Simulation summary

* cubic La3SnO (lanthanum tin oxide) (space group Pm-3m, no. 221): PBEsol + SOC plasma energy 4.7 eV, root mean square Fermi speed 0.49 ×10⁶ m/s, states of both spins at Fermi level 0.89 per eV per atom, electron phonon coupling lambda 0.62, transport electron phonon coupling 0.62, phonon energy below which half of the transport coupling lies 11 meV
* PrCo2B2 (space group I4/mmm): DFT-r2SCAN plasma energy 4.1 eV, root mean square Fermi speed 0.47 ×10⁶ m/s, states of both spins at Fermi level 0.38 per eV per atom, electron phonon coupling lambda 0.31, transport electron phonon coupling 0.31, phonon energy below which half of the transport coupling lies 21 meV